ZrTa3Fe7Co (space group P3m1) / GGA-PBEsol / total magnetic moment per formula unit: 1.25 μB
V2Te3Se (space group #6) / r²SCAN+rVV10 / total magnetic moment per formula unit: 0.00 μB
Tl2HgSnSe4 (space group I-42m) / GGA-PBE / total magnetic moment per formula unit: 0.00 μB
Ir2MnTa (space group #139) / r²SCAN / total magnetic moment per formula unit: 0.00 μB